Calculations on CdHgS2 [P3m1] with PET-OMat-S (machine-learned potential) yield a unit-cell volume (8 atoms) of 212.6 Å³.
Calculations on Ba3Ca3As4P2 [R32, rhombohedral] with r2SCAN yield a unit-cell volume (hexagonal axes, Z = 3) of 1107 Å³.
With PBEsol, we obtain for BaCaZrTiO6 [F-43m] a unit-cell volume of 521.6 Å³ and a number of formula units Z of 4.
With r2SCAN+rVV10, we obtain for LiNa2AgO2 [C2/c] a unit-cell volume (Z = 4) of 345.8 Å³.
Calculations on potassium magnesium hydride (K2MgH4) [I4/mmm, tetragonal] with LAK yield a unit-cell volume (Z = 2) of 215.4 Å³ and a volume per atom of 15.38 Å³.
With PET-MAD-S 1.6+D3(BJ) (machine-learned potential), we obtain for W4Se7Te [P3m1] a unit-cell volume of 255.9 Å³ and a number of formula units Z of 1.
With HSE06, we obtain for the Np-Sn compound NpSn3 [P4/mmm, tetragonal] a unit-cell volume (Z = 1) of 103.6 Å³ and a volume per atom of 25.89 Å³.
With r2SCAN+rVV10, we obtain for PdP2H2 [P21/c, monoclinic] a unit-cell volume (Z = 2) of 136.4 Å³ and a volume per atom of 13.64 Å³.
Calculations on the Pt-Ag compound PtAg3 [Pm-3m, cubic] with PBEsol yield a unit-cell volume (Z = 1) of 64.41 Å³.
With r2SCAN, we obtain for the Ba-Pd-In compound BaPd2In [Pmmn, orthorhombic] a unit-cell volume of 207.3 Å³ and a number of atoms in the cell of 8.
Calculations on Mg2GeO4 [I-42d, tetragonal] with SevenNet-0 (machine-learned potential) yield a unit-cell volume (28 atoms) of 351.8 Å³ and a volume per atom of 12.57 Å³.
Calculations on BeH [C2/m] with r2SCAN yield a unit-cell volume (Z = 4) of 61.20 Å³.
With r2SCAN, we obtain for the Pd-Cu-Cd compound Pd2CuCd [P4/mmm, tetragonal] a unit-cell volume of 60.08 Å³ and a number of atoms in the cell of 4.
With PBE+D3, we obtain for antifluorite K2S a unit-cell volume of 394.4 Å³ and a number of formula units Z of 4.
With r2SCAN, we obtain for cesium gadolinium zinc telluride (CsGdZnTe3) [Cmcm, orthorhombic] a unit-cell volume (Z = 4) of 901.2 Å³.
With SevenNet-0 (machine-learned potential), we obtain for barium scandium tantalum oxide (Ba2ScTaO6) [P4/mmm, tetragonal] a unit-cell volume of 144.4 Å³, a number of atoms in the cell of 10 and a volume per atom of 14.44 Å³.